Simulation summary

Calculations on potassium arsenite (KAsO2) (Pbcm, #57) with DFT (PBE) yield an E_f of -1.54 eV/atom.
In the lab, MnCl2 (R-3m) shows a formation enthalpy of -482.4 kJ/mol, or -1.667 eV/atom (298 K). With r2SCAN+U+rVV10, we obtain for manganese(II) chloride (MnCl2) (P42/mnm, #136) an E_f of -1.62 eV/atom.
Calculations on Na2RhGeO6 (R3, #146) with DFT (r2SCAN) yield an E_f of -1.35 eV/atom.
Calculations on Y2Mg6S9 (P-31m) with DFT (PBE) yield an E_f of -1.62 eV/atom.
Calculations on TiMoN2 (P-6m2) with PET-OMAD-S (machine-learned potential) yield an E_f of -1.24 eV/atom.
With DFT (r2SCAN), we obtain for Li2BaHgSb2 (P3m1) an E_f of -0.79 eV/atom.
Calculations on Sr2SnZrO6 (P4/mmm, #123) with PW91 yield an E_f of -2.80 eV/atom.
With r2SCAN+rVV10, we obtain for Hf5Te4 (I4/m, #87) an E_f of -0.74 eV/atom.